Computed values

- A15 niobium-tin [Pm-3n]: PBE (remark: doubtful) near-Fermi-level density of states (DOS, window half-width ≈ 0.4 eV) 1.091 states/eV per atom
- rhombohedral ordered GaAs0.5Sb0.5 [R3m]: r2SCAN (remark: doubtful) near-Fermi-level density of states (DOS, window half-width ≈ 0.4 eV) 0.028 states/eV per atom
- NiCo2S4 [I41/amd], Cr substituting for Ni, 1 in 4: PBEsol near-Fermi-level density of states (DOS, window half-width ≈ 0.4 eV) 0.525 states/eV per atom, spin polarization ratio near the Fermi energy 9.87 %, total spin magnetic moment of the cell 2.195 μB, highest spin magnetic moment among all atomic sites 2.018 μB
- cubic ordered YZn0.5Hg0.5 [Fm-3m]: revPBE near-Fermi-level density of states (DOS, window half-width ≈ 0.4 eV) 0.910 states/eV per atom